DFT results

* VW$_{3}$S$_{4}$Se$_{4}$ [#187]: DFT (PBEsol) (remark: another spin order may be lower) magnetic moment 0.52 μB/formula unit
* strontium iron molybdenum oxide [#87]: DFT (r2SCAN) magnetic moment 4.0 μB/formula unit